DFT results

We ran r²SCAN on Ca3LaGa4 [P4/mmm, tetragonal] and found that its worst-axis ρ0λ is 15.0 ×10⁻¹⁶ Ω m².
When free carriers (electrons) in tetragonal tungsten(VI) oxide [P4/ncc, tetragonal] is calculated with HSE06 + spin-orbit coupling, the Seebeck coefficient α for a doping density of 1e+18/cm³ at 900 K is -614 μV K⁻¹, the Seebeck coefficient α for a doping density of 1e+19/cm³ at 900 K is -416 μV K⁻¹, the Seebeck coefficient α for a doping density of 1e+20/cm³ at 900 K is -218 μV K⁻¹ and the Seebeck coefficient α for a doping density of 1e+21/cm³ at 900 K is -49 μV K⁻¹.
When BaCuInF7 [C2/c] is calculated with r2SCAN+U, the average Bader charge of Ba is 1.77 e, the average Bader charge of Cu is 1.42 e, the average Bader charge of In is 2.19 e and the average Bader charge of F is -0.77 e.
When ordered BeSn0.5Ge0.5As2 [I-4, tetragonal] (at T = 600 K) is calculated with r²SCAN, the third-order force as a percentage of the second-order force for classical thermal displacements is 22, the percentage share of four-phonon interactions in the scattering of heat-conducting phonons is 12 and the 100 × κC/(κP + κC) is 1.
When NH4BPO4F [P2_13, cubic] is calculated with r²SCAN, the electron effective mass is 0.57 mₑ.
When C14H12BClN2O2 [C2/m, monoclinic] is calculated with r2SCAN+rVV10, the splitting of the top two valence bands is 0.00 eV.
When LaAgGa [Pmma, orthorhombic] is calculated with r²SCAN, the La 5d PDOS at EF (states/eV/La atom) is 0.97, the La 4f PDOS at EF (states/eV/La atom) is 0.10, the Ag 4d PDOS at EF (states/eV/Ag atom) is 0.048, the Ga 4s PDOS at EF (states/eV/Ga atom) is 0.025 and the Ga 4p PDOS at EF (states/eV/Ga atom) is 0.46.
When Ba2Pt6InSi [C2/m, monoclinic] is calculated with r²SCAN, the DOS at the Fermi level (SOC included) is 0.38 per eV per atom.
When Ta2RhAu [I4/mmm, tetragonal] is calculated with r²SCAN, the real part of the dielectric function at 633 nm is -9.2 and the imaginary part of the dielectric function at 633 nm is 26.
We ran r2SCAN+rVV10 on Ni3FeSe8 [C2/m, monoclinic] and found that its formation energy is -0.31 eV/atom.
When rhombohedral chromium sesquisulfide is calculated with PBEsol+U, the total (electronic + ionic) dielectric constant is 17.6.
We ran r²SCAN on Ca2MgPd3 [R-3m, rhombohedral] (remark: metallic, and in good metals electrons carry most of the heat) and found that its K/G is 2.56, its P-wave velocity VP is 4.45 km s⁻¹, its S-wave velocity VS is 2.26 km s⁻¹, its Debye sound velocity vD is 2.53 km s⁻¹, its TD is 279 K and its theoretical minimum κL is 0.68 W/mK.
When AgFe2SbTe4 [Aem2, orthorhombic] ((001)-plane biaxial strain: +2.4%, cell clamped out of plane) is calculated with r²SCAN (remark: doubtful: it relaxed to a cell whose proportions differ from the given one's by over 8%), the maximum local spin moment is 3.360 Bohr magnetons, the E_strained − E_unstrained is 8.745 meV per atom and the half-trace of the in-plane stress tensor (compression negative) is 1.777 GPa.
When PbCd3Se2S2 [C2, monoclinic] is calculated with r²SCAN, the hole effective mass (harmonic mean over directions) is 1.176 mₑ, the highest Γ-point phonon frequency of the simulation cell is 284.1 cm-1 and the energy of mixing ΔE_mix (reference states: PbCd3Se4 and PbCd3S4, both in space group I-42m) is -5.377 meV per atom.
When CdInPS [R3m] is calculated with GW (G0W0 from r2SCAN), the calculated direct band gap is 1.69 eV, the QP weight at the VBM is 0.76, the Z_CBM is 0.79, the bandgap calculated with spin–orbit coupling (SOC) is 1.66 eV and the calculated smallest same-k valence-to-conduction gap with SOC is 1.66 eV.
We ran GGA-PBEsol on Va_Hg^{0} in NaBaHgBi [F-43m, cubic] (relative to the pure elements, supercell of 32 atoms) and found that its ΔEf is 0.43 eV.
When MgAl2H8 [P-3m1] is calculated with r2SCAN and r2SCAN+rVV10 (remark: has imaginary modes), the ε∞ is 2.90, the refr. index is 1.70, the Δn is 0.035, the reflectivity below the band gap is 0.068, the electronic polarizability αe is 12.4 Å³ per formula unit and the highest LO frequency of the IR-active modes is 2104 cm-1.
When Fd-3m Y2Ti2O7(110) on Fm-3m Cs2PtCl6(110) is calculated with r2SCAN+rVV10 with HSE06 band edges, the valence band discontinuity ΔEv (positive if higher in Y2Ti2O7) is 0.56 eV and the conduction band discontinuity ΔEc (positive if higher in Y2Ti2O7) is 1.90 eV.
When p-type conduction in AsPO5 [P2_12_12_1, orthorhombic] is calculated with HSE06 + spin-orbit coupling (remark: The holes are so heavy that they may hop rather than move in bands, which the calculation assumes), the peak τ-scaled power factor σS²/τ at 300 K is 12 ×10¹⁰ W/(m K² s), the peak τ-scaled power factor σS²/τ at 600 K is 17 ×10¹⁰ W/(m K² s) and the peak τ-scaled power factor σS²/τ at 900 K is 19 ×10¹⁰ W/(m K² s).
We ran DFT-LDA on Ba2MgSeO6 [Fm-3m, cubic] ((001) in-plane biaxial strain of +2.4%) and found that its E_strained − E_unstrained is 8.798 meV per atom and its half-trace of the in-plane stress tensor (compression negative) is 4.763 GPa.
When MgAl2TeSe3 [P1] is calculated with r2SCAN+rVV10, the elastic tensor component C44 is 31.1 GPa, the elastic tensor component C55 is 31.5 GPa, the elastic tensor component C66 is 25.5 GPa, the elastic tensor component C14 is 1.2 GPa, the elastic tensor component C15 is -3.4 GPa and the elastic tensor component C16 is 3.2 GPa.
When V2Al3 [C2/m, monoclinic] is calculated with r²SCAN, the shear modulus μ is 96 GPa and the Young's modulus is 234 GPa.
We ran GGA-PBEsol on Nb3MoRu2 [Cmmm, orthorhombic] ((001) in-plane biaxial strain of +1.5%) and found that its volume per atom is 15.9 Å^3/atom.
When IrPt2Zn5 [I4/mmm, tetragonal] is calculated with r²SCAN, the interband contribution to ε2 at 0.5 eV is 58, the interband contribution to ε2 at 0.75 eV is 34, the interband contribution to ε2 at 1 eV is 25, the interband contribution to ε2 at 1.25 eV is 19, the interband contribution to ε2 at 1.5 eV is 15 and the interband contribution to ε2 at 2 eV is 15.
When HgZn2BeSe4 [I-42m, tetragonal] is calculated with HSE, the calculated direct band gap is 2.13 eV and the bandgap calculated with spin–orbit coupling (SOC) is 2.00 eV.
We ran r²SCAN on Ba2Ni4CuSi4 [C2/m, monoclinic] and found that its elastic tensor component C11 is 164 GPa, its elastic tensor component C12 is 11.4 GPa, its elastic tensor component C13 is 50.5 GPa, its elastic tensor component C22 is 158 GPa, its elastic tensor component C23 is 55.6 GPa and its elastic tensor component C33 is 109 GPa.
We ran SevenNet-l3i5 (machine-learned potential) on Nb2B [R3m, rhombohedral] and found that its volume per atom is 14.2 Å^3/atom.
We ran r2SCAN+rVV10 on K3LaU2Se6 [C2/m, monoclinic] and found that its formation energy relative to the convex hull is 1 meV per atom, its atomization energy per atom is 4.72 eV/atom, its ρ_calc is 5.41 g/cm^3 and its E_form (SOC) is -1.766 eV/atom.
When Ca_Mg in Mg2NiAl3 [P6_3/mmc, hexagonal] (8.33% Ca substitution) is calculated with r²SCAN, the unit-cell parameter a is 5.273 Å, the c-axis lattice parameter is 8.182 Å, the average distance from the dopant site to its 16 nearest neighbors is 3.115 Å and the ΔV_atom/V_atom is 1.710 %.
When Y2Pt2Si [C2/c] is calculated with r²SCAN, the Drude plasma energy ħΩ_p is 2.50 eV, the rms electron group velocity at EF is 2.94 ×10⁵ m/s, the product of resistivity and mean free path is 25.7 ×10⁻¹⁶ Ω m², the minimum plasma energy ħω_p is 2.06 eV, the highest plasma frequency ωp in any direction is 2.80 eV and the resistivity–mean free path product along the best axis is 22.0 ×10⁻¹⁶ Ω m².
We ran HSE12s on VTa2NbC4 [Cmmm] and found that its volume per atom is 10.4 Å^3/atom.
We ran r2SCAN+rVV10 with HSE06 band edges on a film of AuI(001) (P4_2/ncm) on GaAs(110) (F-43m) and found that its valence band discontinuity ΔEv (positive if higher in AuI) is -0.0586 eV and its conduction band discontinuity ΔEc (positive if higher in AuI) is 0.737 eV.